Computed values

- HfZrCo (Ima2): r2SCAN elastic tensor component C44 43.6 GPa, elastic tensor component C55 36.2 GPa, elastic tensor component C66 35.8 GPa
- Sr2Ga2Al (C2/m): r2SCAN elastic tensor component C44 35.5 GPa, elastic tensor component C55 29.4 GPa, elastic tensor component C66 24.0 GPa, elastic tensor component C15 -4.7 GPa, elastic tensor component C25 1.0 GPa, elastic tensor component C35 -13.9 GPa
- SrRu2GeP (I4mm): r2SCAN elastic tensor component C11 218 GPa, elastic tensor component C12 84.8 GPa, elastic tensor component C13 49.4 GPa, elastic tensor component C33 81.1 GPa, elastic tensor component C44 61.4 GPa, elastic tensor component C66 107 GPa
- MgHgTe2 (Pmn2_1): r2SCAN+rVV10 elastic tensor component C11 63.5 GPa, elastic tensor component C12 24.1 GPa, elastic tensor component C13 36.2 GPa, elastic tensor component C22 60.4 GPa, elastic tensor component C23 34.8 GPa, elastic tensor component C33 50.6 GPa
- IrZnGa2 (Cmcm): r2SCAN elastic tensor component C11 149 GPa, elastic tensor component C12 99.4 GPa, elastic tensor component C13 99.4 GPa, elastic tensor component C22 291 GPa, elastic tensor component C23 98.0 GPa, elastic tensor component C33 249 GPa
- SrAg2FeF8 (P2/m): r2SCAN+U elastic tensor component C11 39.9 GPa, elastic tensor component C12 41.8 GPa, elastic tensor component C13 23.0 GPa, elastic tensor component C22 149 GPa, elastic tensor component C23 42.9 GPa, elastic tensor component C33 81.5 GPa
- LaNi2O4 (C2/c): r2SCAN+U elastic tensor component C11 179 GPa, elastic tensor component C12 104 GPa, elastic tensor component C13 112 GPa, elastic tensor component C22 349 GPa, elastic tensor component C23 141 GPa, elastic tensor component C33 199 GPa
- Ca2Cu4SbAs3 (P-4m2): r2SCAN elastic tensor component C11 121 GPa, elastic tensor component C12 66.0 GPa, elastic tensor component C13 58.5 GPa, elastic tensor component C33 139 GPa, elastic tensor component C44 37.4 GPa, elastic tensor component C66 29.9 GPa
- Sr2ZnBiP (P2_1/m): r2SCAN+rVV10 elastic tensor component C44 26.6 GPa, elastic tensor component C55 13.4 GPa, elastic tensor component C66 23.4 GPa, elastic tensor component C15 7.1 GPa, elastic tensor component C25 -1.1 GPa, elastic tensor component C35 0.7 GPa
- iodine trifluoride (Pnma): r2SCAN+rVV10 elastic tensor component C44 8.8 GPa, elastic tensor component C55 5.6 GPa, elastic tensor component C66 5.6 GPa
- MgP4O6Cl10 (P-1): r2SCAN+rVV10 elastic tensor component C44 5.0 GPa, elastic tensor component C55 3.3 GPa, elastic tensor component C66 4.8 GPa, elastic tensor component C14 0.5 GPa, elastic tensor component C15 1.3 GPa, elastic tensor component C16 -4.1 GPa
- Ce4Rh4Si3 (C2/c): r2SCAN elastic tensor component C11 146 GPa, elastic tensor component C12 65.6 GPa, elastic tensor component C13 67.0 GPa, elastic tensor component C22 112 GPa, elastic tensor component C23 66.6 GPa, elastic tensor component C33 140 GPa
- Mn4InGeC2 (P-6m2): r2SCAN elastic tensor component C11 255 GPa, elastic tensor component C12 72.1 GPa, elastic tensor component C13 86.2 GPa, elastic tensor component C33 244 GPa, elastic tensor component C44 97.4 GPa
- Bi2CoSnO6 (P21/c): r2SCAN+U elastic tensor component C11 229 GPa, elastic tensor component C12 108 GPa, elastic tensor component C13 117 GPa, elastic tensor component C22 221 GPa, elastic tensor component C23 130 GPa, elastic tensor component C33 226 GPa
- Bi3InSe6 (Cmc2_1): r2SCAN+rVV10 elastic tensor component C11 85.3 GPa, elastic tensor component C12 25.3 GPa, elastic tensor component C13 42.6 GPa, elastic tensor component C22 70.6 GPa, elastic tensor component C23 32.5 GPa, elastic tensor component C33 75.8 GPa
- YSc4As5 (Immm): r2SCAN elastic tensor component C44 46.8 GPa, elastic tensor component C55 82.7 GPa, elastic tensor component C66 47.5 GPa
- BaNdZn3GaO7 (P6_3mc): r2SCAN elastic tensor component C11 182 GPa, elastic tensor component C12 113 GPa, elastic tensor component C13 90.8 GPa, elastic tensor component C33 164 GPa, elastic tensor component C44 36.6 GPa
- SrMg9Cu3 (C2/m): r2SCAN elastic tensor component C46 0.7 GPa
- Sc2NiGe3 (Cm): r2SCAN elastic tensor component C46 -28.8 GPa
- ScPtAuIn (F-43m): r2SCAN elastic tensor component C11 153 GPa, elastic tensor component C12 128 GPa, elastic tensor component C44 58.3 GPa
- Sc6CoSe2 (P-62m): r2SCAN elastic tensor component C11 132 GPa, elastic tensor component C12 63.8 GPa, elastic tensor component C13 47.6 GPa, elastic tensor component C33 126 GPa, elastic tensor component C44 61.1 GPa
- TiMnFe4 (F-43m): r2SCAN elastic tensor component C11 262 GPa, elastic tensor component C12 101 GPa, elastic tensor component C44 90.2 GPa
- La3Ag4Au2 (C2/m): r2SCAN elastic tensor component C44 16.7 GPa, elastic tensor component C55 18.7 GPa, elastic tensor component C66 15.9 GPa, elastic tensor component C15 -13.4 GPa, elastic tensor component C25 -22.2 GPa, elastic tensor component C35 -14.0 GPa
- Ni2ZrTe3 (P2_1/m): r2SCAN+rVV10 elastic tensor component C46 7.5 GPa
- Sr5Sn2P6 (Pbam): r2SCAN+rVV10 elastic tensor component C44 27.6 GPa, elastic tensor component C55 23.0 GPa, elastic tensor component C66 41.6 GPa
- zinc dichromate (P2_1): r2SCAN (remark: elastically unstable) elastic tensor component C11 54.9 GPa, elastic tensor component C12 6.2 GPa, elastic tensor component C13 20.6 GPa, elastic tensor component C22 8.3 GPa, elastic tensor component C23 3.7 GPa, elastic tensor component C33 27.2 GPa
- Sr(OH)Cl (P63mc): r2SCAN elastic tensor component C11 71.5 GPa, elastic tensor component C12 32.9 GPa, elastic tensor component C13 23.1 GPa, elastic tensor component C33 61.3 GPa, elastic tensor component C44 14.1 GPa
- CuHg2AlTe4 (Pmn2_1): r2SCAN+rVV10 and r2SCAN elastic tensor component C11 73.4 GPa, elastic tensor component C12 39.6 GPa, elastic tensor component C13 30.3 GPa, elastic tensor component C22 75.3 GPa, elastic tensor component C23 32.1 GPa, elastic tensor component C33 94.6 GPa
- Bi12MnO20 (C2): r2SCAN+U and PBEsol+U elastic tensor component C46 -2.5 GPa
- Sr3In11 (Immm): r2SCAN elastic tensor component C11 56.2 GPa, elastic tensor component C12 36.2 GPa, elastic tensor component C13 31.9 GPa, elastic tensor component C22 53.5 GPa, elastic tensor component C23 30.8 GPa, elastic tensor component C33 53.3 GPa
- alpha-triphosphorus pentanitride (C2/c): r2SCAN elastic tensor component C11 312 GPa, elastic tensor component C12 106 GPa, elastic tensor component C13 88.7 GPa, elastic tensor component C22 214 GPa, elastic tensor component C23 126 GPa, elastic tensor component C33 238 GPa
- C4H10CaN2O5 (P-1): r2SCAN+rVV10 elastic tensor component C44 7.9 GPa, elastic tensor component C55 14.2 GPa, elastic tensor component C66 22.5 GPa, elastic tensor component C14 0.7 GPa, elastic tensor component C15 -0.3 GPa, elastic tensor component C16 8.0 GPa